* Hf₂GaC (hafnium gallium carbide) in No. 194, (0001) surface, terminated by Hf over C: DFT-r2SCAN WF 4.70 eV
* Ca5Pb9MnSi9O33 in P-6: r2SCAN+U vibrational contribution to the free energy at 50 K 72 meV/atom, vibrational contribution to the free energy at 100 K 69 meV/atom, vibrational contribution to the free energy at 200 K 56 meV/atom, vibrational contribution to the free energy at 298 K 37 meV/atom, vibrational contribution to the free energy at 600 K -59 meV/atom, vibrational contribution to the free energy at 1000 K -239 meV/atom